Calculated properties

| compound | space group | system | theory | result |
|---|---|---|---|---|
| InGa7O12 | P-1 | at 600 K | r²SCAN | lattice heat conductivity 5.4 W/(m·K); lattice thermal conductivity κ$_{pure}$ of isotopically pure material 5.4 W/(m·K); lattice thermal conductivity at a grain size of 100 nm 3.8 W/(m·K); lattice thermal diffusivity α$_{L}$ 1.5 mm²/s; volumetric specific heat at constant volume 3.48 MJ/(m³ K); heat-capacity-weighted anharmonic phonon linewidth as a percentage of frequency 3.1 |
| ordered CdSe$_{0.25}$S$_{0.75}$ | Pmn2$_{1}$ | 300 K | r2SCAN+rVV10 | κ$_{ph}$ ∥ a 6.1 W/(m·K); phonon thermal conductivity along b 5.8 W/(m·K); lattice thermal conductivity κ$_{l}$ in the c direction 6.4 W/(m·K) |
| strontium bismuth manganese sulfide (Sr$_{2}$BiMnS$_{5}$) | Cmc2$_{1}$ | 300 K | r²SCAN | lattice heat conductivity 0.87 W/(m·K); lattice thermal conductivity κ$_{pure}$ of isotopically pure material 0.87 W/(m·K); lattice thermal conductivity at a grain size of 100 nm 0.77 W/(m·K); lattice thermal diffusivity α$_{L}$ 0.55 mm²/s; volumetric specific heat at constant volume 1.59 MJ/(m³ K); heat-capacity-weighted anharmonic phonon linewidth as a percentage of frequency 5.7 |
| MnOSe | Pnma | 300 K | r2SCAN+rVV10 | κ$_{ph}$ ∥ a 40 W/(m·K); phonon thermal conductivity along b 47 W/(m·K); lattice thermal conductivity κ$_{l}$ in the c direction 3.0 W/(m·K) |